DFT results

| Crystal | Method | Remark | Computed slab gap [eV] |
|---|---|---|---|
| amorphous SiO2/largely crystalline HfO2 with a mixed oxide layer of 75% In and 25% V | r2SCAN with HSE06's opening | a learned potential made the glass | 3.494 |